Calculated properties

Crystal; Symmetry; Case; Method; Calculated energy gap [eV]
SrCPH6I3; Pm; -; DFT-r2SCAN; 4.1
AgEuFTe; P4/nmm; on the lattice of EuAgSeF; DFT-r2SCAN; 0.6
MgCdTeS; Pm; +1.8% shear strain between [001] and [010]; B1WC; 2.0
N3NaSi2; Cmc21; -; DFT-HSE06; 5.8
Ag2AsPd2Sb; P4mm; -; DFT-r2SCAN; 0.0
Cd7P10; Fdd2; -; DFT-HSE06; 1.8
NiSi2Zr2; C2/m; -; DFT-HSE06; 0.0
Al6CoCu2Ru; P3m1; -; HSE12; 0.0
AuGaSc; P-6m2; -; DFT-HSE06; 0.0
Cl6Cu2Ge; R-3; on the lattice of Cu2SnCl6; HSE06+D3; 2.1
CdNpO6Rb2; Fm-3m; -; DFT-HSE06; 0.0
AsCs3Nb2Se11; Cc; on the r2SCAN+rVV10 structure; G₀W₀@HSE06; 2.6
B6MgNb2; P6/mmm; -; DFT-r2SCAN; 0.0
Br2Cl2I2Rb2Te; C2/m; -4.5% uniaxial strain along [010]; DFT-HSE06; 2.5
Br7Nb3Po; P3m1; -; DFT-HSE06; 1.4
ScMnRh2; P4/mmm; -; PBEsol+DMFT; 0.0